{"formula": "Ti6Nb2VZn3", "sg": "Cmmm", "xc": "r²SCAN", "maximum first-shell V–neighbour separation r_max [Å]": 3.195}